Calculated properties

At the r2SCAN meta-GGA level, Ag5F8 in C2/m shows an elastic modulus c<sub>46</sub> of -0.9 GPa. At the r2SCAN meta-GGA level, ScNbSi<sub>2</sub>O<sub>8</sub> in I-4m2 shows an elastic modulus c<sub>11</sub> of 419 GPa, an elastic modulus c<sub>12</sub> of 76.0 GPa, an elastic modulus c<sub>13</sub> of 155 GPa, an elastic modulus c<sub>33</sub> of 491 GPa, an elastic modulus c<sub>44</sub> of 111 GPa and an elastic modulus c<sub>66</sub> of 58.8 GPa.